compound & symmetry & theory & result \\
\hline
tetragonal Ni$_2$ZrTe$_2$ & I-42d & r²SCAN & cell volume (Z = 4) 426.8 Å³ \\
hexagonal KLuTe$_2$ & P6$_3$/mmc & MACE-MPA-0 (machine-learned potential) & unit cell volume 280.7 Å³; number of formula units Z 2 \\
trigonal PtCu$_2$Al$_3$ & P-3m1 & LDA & volume of the conventional unit cell 78.36 Å³; number of atoms in the cell 6; volume per atom 13.06 Å³ \\
tetragonal HoAu$_2$ & I4/mmm & MACE-MPA-0 (a learned potential that was trained on PBE), at its own relaxed structure and not DFT's & unit cell volume (Z = 2) 126.8 Å³; volume per atom 21.13 Å³ \\